rhombohedral TlCaSCl (space group #160)
functional: r2SCAN+rVV10 shifted to the HSE06 gap
onset of direct absorption at 1 per μm: 3.96 eV
theoretical onset above band gap: 0.69 eV
onset of direct absorption at 10 per μm: 4.02 eV
direct absorption at 589 nm: 0.00 per μm
efficiency of an ideal solar cell 0.5 μm thick by direct absorption: 0.1 %

rhombohedral Ca3HgCl8 (space group #166)
functional: r2SCAN+rVV10 shifted to the HSE06 gap
onset of direct absorption at 1 per μm: 4.14 eV
theoretical onset above band gap: 0.49 eV
onset of direct absorption at 10 per μm: 4.91 eV
direct absorption at 589 nm: 0.00 per μm
efficiency of an ideal solar cell 0.5 μm thick by direct absorption: 0.0 %

monoclinic Na2NpSnO6 (space group #14)
functional: r2SCAN shifted to the HSE06 gap
onset of direct absorption at 1 per μm: 4.25 eV
theoretical onset above band gap: 0.83 eV
onset of direct absorption at 10 per μm: 4.47 eV
direct absorption at 589 nm: 0.00 per μm
efficiency of an ideal solar cell 0.5 μm thick by direct absorption: 0.0 %

triclinic C16H19IO3S (space group #2)
functional: r2SCAN+rVV10 shifted to the HSE06 gap
onset of direct absorption at 1 per μm: 4.30 eV
theoretical onset above band gap: 0.32 eV
onset of direct absorption at 10 per μm: 4.38 eV
direct absorption at 589 nm: 0.00 per μm
efficiency of an ideal solar cell 0.5 μm thick by direct absorption: 0.0 %